According to r2SCAN meta-GGA, Zr2CuB2 [Cmmm] has a mean ε2 over 800–2500 nm (interband only, no Drude term) of 22. According to r2SCAN+U+rVV10, Cu2AsCl6 [C2/c] has a free-carrier plasma frequency of 0.50 eV, an RMS Fermi velocity of 0.84 ×10⁵ m/s, a product of electrical resistivity ρ and carrier mean free path λ of 177 ×10⁻¹⁶ Ω m², a minimum plasma energy ħω_p of 0.18 eV, a maximum Drude plasma frequency of 0.77 eV and a ρλ product along the best axis of 76.1 ×10⁻¹⁶ Ω m². According to r2SCAN + SOC, hole carriers in LiMgAsO4 [Pnma] has a max. power factor/τ (T = 300 K) of 8.5 ×10¹⁰ W/(m K² s), a max. power factor/τ (T = 600 K) of 18 ×10¹⁰ W/(m K² s) and a max. power factor/τ (T = 900 K) of 21 ×10¹⁰ W/(m K² s). According to r2SCAN meta-GGA, MgPd2Zn [P4/mmm] has an E_form of -0.7 eV/atom.